Computed values

* TaNb2Mo5 (I4/mmm), -1.5% isotropic strain within the (001) plane: r2SCAN ε⊥ (normal to the (001) plane) 1.132 %
* WRuRhPt (Pmmm): r2SCAN bandgap calculated with spin–orbit coupling (SOC) 0.00 eV
* CaZn4SeTe4 (Imm2): PBEsol softest optical mode frequency at q = 0 (negative if unstable) 13.17 cm-1
* Ni7GaAs2 (I4/mmm), +2% isotropic strain within the (001) plane: PBEsol average DOS within approximately ±0.2 eV of the Fermi level 0.559 states/eV per atom, E_strain 4.198 meV per atom, direction-averaged in-plane stress σip (positive for tension) 2.188 GPa
* K3Nb3Si2O13 (P-62c): r2SCAN Vzz at the K nucleus -1.19 ×10²¹ V/m², ηQ(K) 0.23, unsigned quadrupole coupling constant (QCC) of K 1.73 MHz, highest-frequency K NQR line 0.872 MHz, Vzz at the Nb nucleus -5.34 ×10²¹ V/m², ηQ(Nb) 0.20
* Sc3PtIn3Sn2 (P-62m): r2SCAN Vzz at the Sc nucleus -0.71 ×10²¹ V/m², ηQ(Sc) 0.49, unsigned quadrupole coupling constant (QCC) of Sc 3.77 MHz, highest-frequency Sc NQR line 0.787 MHz, Vzz at the In nucleus -10.4 ×10²¹ V/m², ηQ(In) 0.02
* Ca2Mg3Pd (R-3m): optPBE-vdW formation energy from the elements -0.32 eV/atom
* Be(NH3)2F2 (P21/c): r2SCAN r2SCAN band gap without spin-orbit coupling 6.87 eV
* ordered MgSnAs0.5P1.5 (C2), (11-1) surface, MgSnP2 termination above MgSnAsP, from the bulk band edges: HSE06 surface ionization energy 5.81 eV
* Zr5Mn4Ir (P4/mmm): r2SCAN volume-normalised absorption cross-section of a small spherical particle in water over 400–700 nm 14 μm²/μm³, volume-normalised absorption cross-section of a small spherical particle in water over 700–1350 nm 3.7 μm²/μm³
* SrGaC (C2/m): r2SCAN stiffness coefficient c44 27.4 GPa, stiffness coefficient c55 32.8 GPa, stiffness coefficient c66 28.3 GPa, stiffness coefficient c15 13.7 GPa, stiffness coefficient c25 -2.5 GPa, stiffness coefficient c35 2.5 GPa
* Cu3Cl4 (I-42m): r2SCAN mean atomic volume 21.1 Å3/atom
* Rb2WBr4Cl2 (C2/m): r2SCAN+U+rVV10 shifted to the HSE06 gap computed offset of the absorption onset above the band gap 0.33 eV, threshold energy for direct absorption of 10 per micrometer 3.35 eV, α_direct at λ = 589 nm 0.26 per μm, ideal solar cell efficiency for a 0.5 μm thick absorber with direct absorption only 17.8 %
* non-crystalline ZnO–In2O3–SiO2 (82.4 mol% ZnO, 7 mol% In2O3, 10.7 mol% SiO2): r2SCAN+rVV10 (remark: a learned potential made the glass) minimum thermal conductivity κ_min at room temperature from the Cahill model 0.93 W m⁻¹ K⁻¹, Cahill-Pohl lower limit to the thermal conductivity at high T 1.0 W m⁻¹ K⁻¹, longitudinal acoustic (LA) sound velocity vLA 5.12 km s⁻¹, transverse acoustic velocity 2.51 km s⁻¹
* BaSn2O3 (Cmcm), at 300 kelvin: r2SCAN lattice thermal conductivity κL 1.4 W m⁻¹ K⁻¹, isotope-pure lattice thermal conductivity (LTC) 1.4 W m⁻¹ K⁻¹, polycrystalline lattice thermal conductivity (100 nm grain size) 1.2 W m⁻¹ K⁻¹, lattice thermal diffusivity 0.80 mm²/s, constant-volume heat capacity 1.72 MJ/(m³ K), mode-heat-capacity-weighted average anharmonic linewidth as a percentage of frequency 6.0
* diindium sulfide (P31m), hole carriers: r2SCAN + SOC (remark: The undoped crystal's own electrons and holes change the coefficient by 10 μV/K or more up to 10²⁰ per cm³ at 300 K, up to 10²⁰ at 600 K and up to 10²¹ at 900 K, and the second set's often at heavier doping and lower temperature too. Those values hang on the overlap, and on giving electrons and holes the same relaxation time. r2SCAN can close a real gap. HSE06 gives these bands no gap) thermopower at 600 K for a doping level of 1e+18 cm⁻³ 54 uV/K, thermopower at 600 K for a doping level of 1e+19 cm⁻³ 55 uV/K, thermopower at 600 K for a doping level of 1e+20 cm⁻³ 64 uV/K, thermopower at 600 K for a doping level of 1e+21 cm⁻³ 57 uV/K